## InAuO (space group Cmme)
PBE+D3 results
remark: doubtful: it relaxed to a cell whose proportions differ from the given one's by over 8%
conventional cell volume (Z = 4): 256.3 Å³

## La2AlRuO6 (space group P21/c)
DFT-r2SCAN results
conventional cell volume (Z = 2): 235.4 Å³

## Mg3Hg2STe4 (space group Cm)
DFT-HSE06 results
conventional cell volume: 642.9 Å³
number of formula units Z: 2

## Pb5S4Se (space group R-3m)
DFT-PBEsol results
conventional cell volume (hexagonal axes): 786.5 Å³
number of atoms in the cell: 30
volume per atom: 26.22 Å³